Simulation summary

We ran r²SCAN on the BRh3Zr (110) surface (space group No. 221) (terminated by 2 Rh over ZrRhB and, on the other side, terminated by ZrRhB over 2 Rh) and found that its mean surface energy is 2.46 J/m² and its mean tensile surface stress averaged over directions is 2.2 N/m.

When the CuPdSc2 (100) surface (space group No. 123) (terminated by PdCu over 2 Sc and, on the other side, terminated by 2 Sc over PdCu) is calculated with r²SCAN, the mean surface energy is 1.68 J/m² and the mean tensile surface stress averaged over directions is 0.7 N/m.

We ran r²SCAN on the Ca4O6Ru (01-12) surface (space group No. 167) (terminated by O over 2 Ca and, on the other side, terminated by O over Ca) and found that its mean surface energy is 1.34 J/m² and its mean tensile surface stress averaged over directions is 1.3 N/m.

We ran r²SCAN on the AgCuHgS4Si (101) surface (space group No. 82) (terminated by a half layer of Hg over S) and found that its mean surface energy is 0.38 J/m² and its mean tensile surface stress averaged over directions is -0.2 N/m.

We ran r²SCAN on the (01-12) surface of Sr3CoIrO6 (space group R-3c) (ending in half a plane of O over SrCo, O, O and Sr and, on the other side, ending in O over half a plane of O and Sr) and found that its mean surface energy is 1.22 J/m² and its mean tensile surface stress averaged over directions is 0.3 N/m.

When the AlGe6Nd2 (11-1) surface (space group No. 12) (terminated by 2 Ge over Al and, on the other side, terminated by 3 Ge over 2 Nd) is calculated with r²SCAN, the mean surface energy is 0.85 J/m² and the mean tensile surface stress averaged over directions is 1.3 N/m.

When the (01-12) surface of TaRu3 (space group R-3m) (ending in TaRu over 2 Ru and TaRu and, on the other side, ending in 2 Ru over TaRu and 2 Ru) is calculated with r²SCAN, the mean surface energy is 2.70 J/m² and the mean tensile surface stress averaged over directions is 3.3 N/m.

When the La2O5Zn2 (010) surface (space group No. 62) (terminated by a half layer of O over Zn and, on the other side, terminated by a half layer of O over La) is calculated with r²SCAN, the mean surface energy is 1.19 J/m², the empty surface states below conduction bottom is 0.65 eV and the mean tensile surface stress averaged over directions is 0.8 N/m.

When the NRhSr2 (001) surface (space group No. 123) (terminated by Rh over Sr2N and, on the other side, terminated by Sr2N over Rh) is calculated with r2SCAN+rVV10, the mean surface energy is 1.24 J/m² and the mean tensile surface stress averaged over directions is 0.4 N/m.

When the (001) surface of Y4MgV3O12 (space group P-1) (ending in 1.5 O (out of 2 O) over MgV and, on the other side, ending in 0.5 O (out of 2 O) over Y2O2, 2 O and 2 V) is calculated with r2SCAN+U, the mean surface energy is 1.65 J/m², the filled surface states above valence top is 0.46 eV and the mean tensile surface stress averaged over directions is 0.5 N/m.

We ran r²SCAN on the (20-1) surface of Sc8Te3 (space group C2/m) (ending in ScTe over Sc and, on the other side, ending in Te over ScTe) and found that its mean surface energy is 0.93 J/m² and its mean tensile surface stress averaged over directions is 0.5 N/m.

When the GeHf3O8 (100) surface (space group No. 215) (terminated by 2 O over 2 Hf and, on the other side, terminated by 2 O over HfGe) is calculated with r²SCAN, the mean surface energy is 1.61 J/m², the filled surface states above valence top is 0.47 eV, the empty surface states below conduction bottom is 0.60 eV and the mean tensile surface stress averaged over directions is 5.7 N/m.

When the Al3Mn2 (110) surface (space group No. 213) (terminated by 2 Al over Al and, on the other side, terminated by Al over 2 Al) is calculated with r²SCAN, the mean surface energy is 1.51 J/m² and the mean tensile surface stress averaged over directions is 0.9 N/m.

When the Ag3Ga2InSe6 (105) surface (space group No. 82) (terminated by Se over Ga and Se and, on the other side, terminated by AgSe over Ag) is calculated with r2SCAN+rVV10, the mean surface energy is 0.50 J/m² and the mean tensile surface stress averaged over directions is 0.3 N/m.

We ran r²SCAN on the Ru5Si3 (010) surface (space group No. 55) (terminated by Ru over Si and, on the other side, terminated by RuSi over Ru) and found that its mean surface energy is 2.37 J/m² and its mean tensile surface stress averaged over directions is 2.6 N/m.

When the C15 Mn2U (100) surface (terminated by U over 2 Mn and, on the other side, terminated by 2 Mn over U) is calculated with r²SCAN, the mean surface energy is 1.74 J/m² and the mean tensile surface stress averaged over directions is 1.2 N/m.

When the B2CrIr5Mg2 (001) surface (space group No. 127) (terminated by Mg2CrB2 over 5 Ir and, on the other side, terminated by 5 Ir over Mg2CrB2) is calculated with r²SCAN, the mean surface energy is 2.75 J/m² and the mean tensile surface stress averaged over directions is 2.5 N/m.

We ran r²SCAN on the Ga2LaNi2Sc (0001) surface (space group No. 164) (terminated by La over NiGa and, on the other side, terminated by NiGa over Sc) and found that its mean surface energy is 1.22 J/m² and its mean tensile surface stress averaged over directions is 0.7 N/m.

We ran r²SCAN on the AlInP2 (100) surface (space group No. 115) (terminated by InP over AlP and, on the other side, terminated by AlP over InP) and found that its mean surface energy is 0.86 J/m², its empty surface states below conduction bottom is 0.63 eV and its mean tensile surface stress averaged over directions is 0.5 N/m.

We ran r²SCAN on the IrO6RuSr2 (10-11) surface (space group No. 148) (terminated by O over SrO, O and Ru and, on the other side, terminated by Ir over O) and found that its mean surface energy is 1.52 J/m² and its mean tensile surface stress averaged over directions is -2.3 N/m.

When the Mg2PtZn3 (01-12) surface (space group No. 166) (terminated by 2 Zn over Mg and, on the other side, terminated by Mg over PtZn) is calculated with r²SCAN, the mean surface energy is 1.28 J/m² and the mean tensile surface stress averaged over directions is 1.3 N/m.

When the (010) surface of BaUO4 (space group Pbcm) (ending in 2 O over O and, on the other side, ending in Ba over 2 O) is calculated with r²SCAN, the mean surface energy is 0.86 J/m², the filled surface states above valence top is 0.16 eV and the mean tensile surface stress averaged over directions is -0.2 N/m.

When the Ag3Sn (101) surface (space group No. 139) (terminated by Ag over Ag and Sn and, on the other side, terminated by Ag over Sn) is calculated with r²SCAN, the mean surface energy is 0.83 J/m² and the mean tensile surface stress averaged over directions is 0.7 N/m.

We ran r²SCAN on the Li2NaO12Ru6 (11-20) surface (space group No. 174) (terminated by NaLi2 over O and, on the other side, terminated by O over O and O) and found that its mean surface energy is 1.53 J/m² and its mean tensile surface stress averaged over directions is -0.8 N/m.